DFT results

According to r2SCAN meta-GGA, HfFeAs in Pnma has a magnitude of m$_s$(Fe) with SOC of 2.47 μ_B.
At the r2SCAN meta-GGA level, GdPb3 in Pm-3m shows a magnitude of m$_s$(Gd) with SOC of 7.16 μ_B.
At the r2SCAN+rVV10 level, Y$_4$NiTe$_3$ in Cmmm shows a magnitude of m$_s$(Ni) with SOC of 0.23 μ_B.
According to r2SCAN meta-GGA, ScHfFeRu in F$\bar{4}$3m has a magnitude of m$_s$(Fe) with SOC of 1.08 μ_B.
At the r2SCAN meta-GGA level, HgPu$_2$F$_7$ in Cmmm shows a magnitude of m$_s$(Pu) with SOC of 3.81 μ_B.
According to r2SCAN meta-GGA, Hf2FePd in P4/mmm has a magnitude of m$_s$(Fe) with SOC of 1.81 μ_B.
According to r2SCAN+rVV10, PaSnSe$_3$ in P2$_1$/m has a magnitude of m$_s$(Pa) with SOC of 0.83 μ_B.
According to r2SCAN+rVV10, Na$_2$CrSbTe$_4$ in P2/m has a magnitude of m$_s$(Cr) with SOC of 3.26 μ_B and a total spin mag. moment incl. SO coupling of 3.02 μB per formula unit.